First-principles data

cubic CoMn₂Cr [Fm3̄m], biaxial ε_∥ = +1.6%, (110) plane by LDA (remark: doubtful) → cell volume per atom 11 Å³/atom
trigonal SrGe₂Se₃ [P3̄m1] by LDA → hole effective mass m_h* harmonically averaged over directions 0.255 m_e, arithmetic mean of the Voigt and Reuss shear moduli 39.19 GPa, VRH Young's modulus 97.18 GPa, C11 108.4 GPa, C12 26.90 GPa
orthorhombic V₄Si₂C(111) surface [Pbam] by r2SCAN → surface formation energy 2.7 J m-2
NaCe(CO3)2 [Pmc21] by HSE06 → calculated band gap 4.7 eV
tetragonal Nb₂TiO₆ [P4₂/mnm] by r²SCAN+U+rVV10 → theoretical density 5.39 g/cm³, E_hull (compound itself excluded from the hull) 32 meV atom⁻¹, DOS at E_F 0.19 per eV per atom
rhombohedral GeBi₂Se₄ [R3̄m] by HLE17 → calculated band gap 1.0 eV
CsNaTe [P4/nmm] by r²SCAN and r²SCAN+rVV10 → static dielectric constant κ 7
rhombohedral HgCd₂Be₂Se₅ [R3m] by r2SCAN → enthalpy of formation -0.6 eV/atom